DFT results

Crystal	Symmetry	Method	Remark	M_tot [μB per formula unit]
CdIn5S8	F-43m, #216	r2SCAN+rVV10	-	0.00
CdIn2GeN4	Pmn21, #31	r2SCAN+rVV10	-	0.00
EuNb2V2O11	R-3m	r2SCAN	-	6.93
Mo3MnIr4	Cmmm	optPBE-vdW	another spin order may be lower	1.52
NbS3-I	P-1, #2	r2SCAN+D4	-	0.00
CsAg2VSe4	Ama2, #40	r2SCAN+rVV10	-	0.00
MoO	P21/m, #11	r2SCAN	-	0.00
CrN	I4/mmm	HSE03	-	0.00
InSnCrF6	P3	HSEsol	another spin order may be lower	3.00
FeV2O4	Fd-3m, #227	optB86b-vdW	-	0.00
BaP2Cr2O8	P1, #1	PBE+U	another spin order may be lower	8.00
SrBiO2Br	C2/m, #12	PBE	-	0.00